compound	symmetry	theory	remark	magnetic moment [μB/formula unit]
MoAu3	Fm-3m, #225	DFT (PBEsol)	not the ground state	0.60
PdPtB	Fdd2, #43	r2SCAN meta-GGA	-	0.00
La2PdGa	Imma	r2SCAN meta-GGA	-	0.00
HfNi4As4	C2/m	r2SCAN+rVV10	-	0.00
K2Ge2O3	I213	r2SCAN meta-GGA	-	0.00
BaSrSn2Se4	P2, #3	r2SCAN+rVV10	-	0.00
La2CoAlO6	P4/mmm, #123	DFT (PBE)	-	0.20
ZrNbB4	P6/mmm, #191	r2SCAN meta-GGA	-	0.00